Calculated properties

Within hybrid DFT (HSE06), Ga23Sn2As11P12 [P3m1, No. 156] is found to have a volume of the unit cell of 1063 Å³ and a number of atoms in the cell of 48. Within DFT (r2SCAN), Ga3AlBAs5 [Imm2, No. 44] is found to have a unit cell volume of 417.2 Å³ and a number of formula units Z of 2. Within DFT (PBEsol), HfTa2Nb2C5 [Imm2, No. 44] is found to have a conventional cell volume of 223.9 Å³, a number of formula units Z of 2 and a volume per atom of 11.20 Å³. CdHgZnTe3 [Cc, No. 9] was studied in Stillinger-Weber (force field), where its cell volume equals 765.7 Å³ and its number of formula units Z equals 4. Within PET-MAD-S 1.6 (machine-learned potential), Al2PAs [P-4m2, No. 115] is found to have a volume of the conventional unit cell of 86.78 Å³ and a number of formula units Z of 1. Ag2CaGeS2Se2 [Fmm2] was studied in DFT (r2SCAN), where its volume of the conventional unit cell equals 806.6 Å³, its number of atoms in the cell equals 32 and its volume per atom equals 25.21 Å³. CaCr2Se4 [Fd-3m, No. 227] was studied in DFT (r2SCAN), where its cell volume equals 1362 Å³ and its number of formula units Z equals 8. Ni23B6 [Fm-3m, No. 225] was studied in DFT (r2SCAN), where its cell volume V (116 atoms) equals 1104 Å³. CaSO4 [F-43m, No. 216] was studied in SevenNet-0 (machine-learned potential), where its unit cell volume (Z = 4) equals 618.9 Å³ and its volume per atom equals 25.79 Å³. Within DFT (LDA), TaNbW2O8 [Cmmm, No. 65] is found to have a cell volume V of 264.6 Å³, a number of formula units Z of 2 and a volume per atom of 11.02 Å³. Mo3Co2Cu3 [P-62m, No. 189] was studied in MACE-MPA-0 (machine-learned potential), where its unit-cell volume equals 105.8 Å³ and its number of atoms in the cell equals 8. TiS3 [P21/m] was studied in GFN1-xTB (tight binding) (remark: doubtful), where its volume of the conventional unit cell equals 129.7 Å³ and its number of formula units Z equals 2. Within PBE+D3(BJ), Nb2O5 [P21/m, No. 11] is found to have a volume of the unit cell (Z = 2) of 179.5 Å³ and a volume per atom of 12.82 Å³. LaAlO3 [P3m1, No. 156] was studied in r2SCAN+rVV10, where its unit-cell volume (Z = 1) equals 66.19 Å³. V2WCr [F-43m, No. 216] was studied in DFT (r2SCAN), where its conventional cell volume (16 atoms) equals 213.8 Å³. Within PET-MAD-S 1.6 (machine-learned potential), PtNiGe2 [Pmn21, No. 31] is found to have a unit cell volume of 120.0 Å³, a number of formula units Z of 2 and a volume per atom of 15.00 Å³. Within r2SCAN+rVV10, Pa2O2Cl5 [Cmmm, No. 65] is found to have a conventional cell volume (Z = 2) of 488.5 Å³. Within hybrid DFT (HSE06), Cu2CdZrS2Se2 [Fmm2, No. 42] is found to have a unit cell volume of 742.7 Å³, a number of formula units Z of 4 and a volume per atom of 23.21 Å³. Within PBE+D3(BJ), AgF2 [P21/c, No. 14] is found to have a unit cell volume of 92.07 Å³ and a number of atoms in the cell of 6. Within MACE-MPA-0 (machine-learned potential), Heusler MnCo2Sb [Fm-3m, No. 225] is found to have a unit cell volume of 215.3 Å³ and a number of formula units Z of 4. Within DFT (r2SCAN), TmBiO3 [R3c, No. 161] is found to have a cell volume V (hexagonal axes) of 458.7 Å³ and a number of atoms in the cell of 30. HfIn6 [Fm-3m, No. 225] was studied in DFT (LDA), where its volume of the conventional unit cell equals 662.5 Å³ and its number of atoms in the cell equals 28. Within PBE+D3(BJ), BiSbI6 [R-3, No. 148] is found to have a unit cell volume (hexagonal axes) of 1982 Å³ and a number of atoms in the cell of 48. Within DFT (r2SCAN), PrNdF6 [P321, No. 150] is found to have a conventional cell volume of 312.0 Å³ and a number of atoms in the cell of 24. Within SCAN+rVV10, Cs2InAs [Amm2, No. 38] is found to have a unit cell volume of 342.4 Å³ and a number of formula units Z of 2. BaMg2P2 [Fddd, No. 70] was studied in DFT (PBEsol), where its unit-cell volume (Z = 8) equals 995.5 Å³. Zr4SiN5 [R-3m, No. 166] was studied in DFT (r2SCAN), where its unit cell volume (hexagonal axes) equals 337.6 Å³ and its number of formula units Z equals 3. Tl2NpO6 [Pbcn, No. 60] was studied in DFT (r2SCAN), where its unit-cell volume (36 atoms) equals 520.9 Å³ and its volume per atom equals 14.47 Å³. Within PET-OMat-S (machine-learned potential), ZrTa5C6 [P-3m1, No. 164] is found to have a unit cell volume of 137.8 Å³ and a number of atoms in the cell of 12. Co2AgAl [Fm-3m, No. 225] was studied in PET-OMat-S (machine-learned potential), where its volume of the conventional unit cell (16 atoms) equals 208.1 Å³. CaPbZr2O6 [Amm2, No. 38] was studied in MACE-MPA-0+D3(BJ) (machine-learned potential), where its cell volume equals 284.3 Å³ and its number of atoms in the cell equals 20. MnIr3 [Pm-3m] was studied in DFT (r2SCAN), where its cell volume (4 atoms) equals 55.47 Å³.